DFT results

Task: estimate the r2SCAN+U result for the (21-34) surface of TiTa3O6 [R-3] (ending in TiTa3O6 over TiTa3O6).
Answer: isotropic surface stress f (tensile positive) 1.4 N/m

Task: estimate the r²SCAN result for the (100) surface of CaAuIn [Pnma] (ending in Ca over In).
Answer: isotropic surface stress f (tensile positive) 0.3 N/m

Q: What does r²SCAN give for Ga₄Ti₂Sc(100) [I4/mmm, no. 139] (terminated by 2 Ga, with ScTi₂ beneath)?
A: The isotropic surface stress f (tensile positive) is 2.6 N/m.

Task: estimate the r²SCAN result for the (100) surface of HoPd2Sn [Fm-3m] (ending in half a plane of Pd over HoSn).
Answer: isotropic surface stress f (tensile positive) 0.8 N/m

Task: estimate the r²SCAN result for Al₂La₂Ge₃(001) [C2/m, no. 12] (Ge-terminated, with Al beneath).
Answer: isotropic surface stress f (tensile positive) 1.2 N/m

Task: estimate the r²SCAN result for Co₄Si(101) [I4/m, no. 87] (terminated by half a plane of Si, with Co beneath).
Answer: isotropic surface stress f (tensile positive) 1.7 N/m

Task: estimate the r²SCAN result for the (012) surface of BiGaO3 [Pcca] (ending in 2 O over BiGa).
Answer: isotropic surface stress f (tensile positive) 0.0 N/m

Task: estimate the r²SCAN result for Pd₂PuSi₂(101) [I4/mmm, no. 139] (terminated by half a plane of Pu, with Pd beneath).
Answer: isotropic surface stress f (tensile positive) 0.5 N/m

Q: What does r²SCAN give for the (111) surface of LaB6 [Pm-3m] (ending in 3 B over La)?
A: The isotropic surface stress f (tensile positive) is 0.7 N/m.

Q: What does r²SCAN give for PdCeAs(101̄0) [P6₃/mmc, no. 194] (terminated by half a plane of Ce, with PdAs beneath)?
A: The isotropic surface stress f (tensile positive) is -0.9 N/m.

Task: estimate the r²SCAN result for the (0001) surface of Sr3MnN3 [P63/m] (ending in Sr3MnN3 over Sr3MnN3).
Answer: isotropic surface stress f (tensile positive) 0.6 N/m

Task: estimate the r2SCAN+rVV10 result for PtCs₂Cl₄(100) [P4/mmm, no. 123] (terminated by half a plane of Cs, with 2 Cl beneath).
Answer: isotropic surface stress f (tensile positive) -0.1 N/m

Task: estimate the r²SCAN result for In₅AgLa(112) [P4/mmm, no. 123] (terminated by 2 In, with LaAgIn beneath).
Answer: isotropic surface stress f (tensile positive) 1.6 N/m

Task: estimate the r²SCAN result for half-Heusler BiPdHo(100) (terminated by half a plane of Pd, with HoBi beneath).
Answer: isotropic surface stress f (tensile positive) 0.7 N/m

Q: What does r²SCAN give for GaCuMg₄(100) [I422, no. 97] (terminated by 2 Mg, with CuGa beneath)?
A: The isotropic surface stress f (tensile positive) is 0.7 N/m.

Q: What does r2SCAN+rVV10 give for the (100) surface of SnGe3Te4 [Pmmm] (ending in half a plane of Ge2Te2 over SnGeTe2)?
A: The isotropic surface stress f (tensile positive) is 0.0 N/m.